Computed values

With PET-OMAD-S (machine-learned potential), we obtain for TaSiC<sub>2</sub> [P6<sub>3</sub>mc] a conventional cell volume of 97.69 Å³ and a number of formula units Z of 2.

With DFT-PBEsol, we obtain for AlTaGe [Cmcm] a conventional cell volume of 192.6 Å³ and a number of atoms in the cell of 12.